1. copper magnesium manganese oxide (Cu2MgMn3O8) (R-3m, rhombohedral): GGA-PBE magnetic moment 0.00 μB per atom; vs observed: CuMg0.5Mn1.5O4 (alloy, spinel, Fd-3m): saturation moment per atom 0.399 μB (4.2 K, treated at 900 C in O2, furnace cooled)
2. rhombohedral In2O3: GGA-PBEsol (remark: doubtful) static relative permittivity 12.8